Calculated properties

Crystal  Space group  Method  Result
RbGaGeBr6  #149  MACE-MPA-0 (machine-learned potential)  volume of the conventional unit cell (9 atoms) 340.7 Å³
Ag3CuAl8  C222  EAM (force field)  volume of the conventional unit cell 427.6 Å³; number of formula units Z 2; volume per atom 17.82 Å³
CdSn2O5  #63  r2SCAN+rVV10  volume of the conventional unit cell 446.4 Å³; number of formula units Z 4; volume per atom 13.95 Å³
SiGeAs2O  #4  PBEsol  volume of the conventional unit cell (Z = 2) 203.3 Å³; volume per atom 20.33 Å³